Simulation summary

HfKS2F [No. 11]; DFT (r2SCAN); effective hole mass parallel to b: 0.20 m₀; c-axis hole effective mass: 7.2 m₀
CoNa2O3 [No. 12]; r²SCAN+U; effective hole mass along a direction 15° from the a axis: 2.1 m₀; effective hole mass parallel to b: 3.8 m₀; hole effective mass at 15° from the normal to the ab plane: 5.2 m₀
manganese disulfide [No. 14]; DFT (r2SCAN); effective hole mass parallel to b: 2.4 m₀; effective hole mass along a direction 12° from the a axis: 3.5 m₀; hole effective mass at 12° from the normal to the ab plane: 8.1 m₀
Mg14CoVO16 [P4/mmm]; r²SCAN+U; c-axis hole effective mass: 30 m₀
RhZn3Tl2F12 [No. 12]; DFT (r2SCAN); effective hole mass parallel to b: 0.95 m₀; effective mass of holes in the a direction: 1.1 m₀
CH3O7PrS [P43]; r²SCAN+rVV10; ab-plane hole mass: 6.7 m₀; c-axis hole effective mass: 2.5 m₀
ordered Rb0.25K0.75H [No. 139]; DFT (r2SCAN); ab-plane hole mass: 1.6 m₀; c-axis hole effective mass: 2.2 m₀
C4H10SeSn [P21/c]; r²SCAN+rVV10; c-axis hole effective mass: 0.96 m₀; effective hole mass parallel to b: 4.5 m₀; effective hole mass mh along the reciprocal axis a*: 43 m₀
C2H2F3NO [P212121]; r²SCAN+rVV10; effective mass of holes in the a direction: 5.7 m₀
NaCO2Br [No. 12]; DFT (r2SCAN); effective hole mass parallel to b: 1.2 m₀; effective mass of holes in the a direction: 1.2 m₀
InSiS3 [No. 162]; r²SCAN+rVV10; ab-plane hole mass: 2.4 m₀; c-axis hole effective mass: 0.65 m₀
C18H26N2O14S2 [No. 2]; r²SCAN+rVV10; effective hole mass parallel to b: 9.9 m₀
ThZnN2 [No. 166]; DFT (r2SCAN); ab-plane hole mass: 0.83 m₀; c-axis hole effective mass: 1.0 m₀
Ti4CeLaNa2O12 [No. 5]; r²SCAN+U; effective hole mass parallel to b: 36 m₀; effective hole mass along a direction 4° from the a axis: 38 m₀; hole effective mass at 4° from the normal to the ab plane: 49 m₀
YHCl2 [No. 194]; r²SCAN+rVV10; ab-plane hole mass: 2.1 m₀; c-axis hole effective mass: 1.2 m₀
Zn3CoFe8O16 [P-4m2]; r²SCAN+U; ab-plane hole mass: 1.4 m₀
Rh3TlSnS2 [R-3m]; DFT (r2SCAN); ab-plane hole mass: 0.22 m₀; c-axis hole effective mass: 0.45 m₀
Ag2AsHSe4 [No. 1]; DFT (r2SCAN); effective hole mass 12° away from the [111] direction: 0.78 m₀; effective hole mass 11° away from the [10−1] direction: 1.3 m₀; effective hole mass 12° away from the [1−11] direction: 3.1 m₀
MgNiTiO9P2 [No. 62]; r²SCAN+U; effective hole mass parallel to b: 2.2 m₀; effective mass of holes in the a direction: 19 m₀; c-axis hole effective mass: 28 m₀
CeNCl [No. 129]; DFT (r2SCAN); ab-plane hole mass: 1.4 m₀; c-axis hole effective mass: 32 m₀
H9Si3N [No. 2]; r²SCAN+rVV10; effective hole mass 14° away from the [1−10] direction: 1.5 m₀; effective mass of holes at 15° to the c-axis: 2.4 m₀; hole effective mass mh* at 18° from the (100) normal: 6.0 m₀
CsNdHgTe3 [Cmcm]; r²SCAN+rVV10; effective mass of holes in the a direction: 0.19 m₀; c-axis hole effective mass: 1.2 m₀; effective hole mass parallel to b: 1.8 m₀
NiSO3·6H2O [No. 146]; r²SCAN+U+rVV10; ab-plane hole mass: 17 m₀; c-axis hole effective mass: 25 m₀
S2ICl [P-1]; r²SCAN+rVV10; effective hole mass along a direction 3° from the a axis: 0.99 m₀; hole effective mass at 22° from the normal to the ac plane: 1.9 m₀; effective hole mass 11° away from the [1−11] direction: 4.4 m₀